crystal, symmetry, theory, unit-cell volume [Å³], number of formula units Z, volume per atom [Å³]
HgZnSeTe, No. 3, MACE-MPA-0 (machine-learned potential), 327.4, 3, 27.28